Computed values

Ga3AlN4 [Cm] by r²SCAN -> crystallographic density Dx 5.122 g/cm^3, average nearest-neighbour interatomic distance 1.749 Å, a-axis lattice constant 11.27 Å, unit-cell edge length b 3.137 Å, c 5.431 Å, β angle of the conventional unit cell 99.28 degrees
Te2S [Pmc2_1] by r²SCAN+rVV10 -> crystallographic density Dx 5.31 g/cm^3, energy relative to competing phases 17 meV/atom, cohesive energy of the solid 2.68 eV atom⁻¹
intermetallic MoRu3Os4 [P-6m2] by r²SCAN -> crystallographic density Dx 17.21 g/cm^3, energy relative to competing phases -3 meV/atom, cohesive energy of the solid 7.17 eV atom⁻¹, D(EF) 0.67 per eV per atom
Ba2Rh4BiSb3 [P-4m2] by r²SCAN -> crystallographic density Dx 8.85 g/cm^3
amorphous Ta67Nb24La9 oxide by r²SCAN+rVV10 (remark: a learned potential made the glass) -> dens. 6.879 g/cm^3, Young modulus 96.687 GPa, average cation coordination number 6.000, average bond length 2.041 Å, formation energy per atom -3.059 eV atom⁻¹
InRh5S8 [F-43m] by r²SCAN -> crystallographic density Dx 5.80 g/cm^3
Ta8Nb8InSe6S [P4mm] by optB88-vdW -> crystallographic density Dx 10.31 g/cm^3, energy relative to competing phases 22 meV/atom, D(EF) 0.58 per eV per atom
Fe2VCSn [P4/mmm] by r²SCAN (remark: not the ground state) -> crystallographic density Dx 7.795 g/cm^3, average nearest-neighbour interatomic distance 2.137 Å, a-axis lattice constant 3.918 Å, c 4.070 Å, mean V-site bond distance (CN = 2) 2.035 Å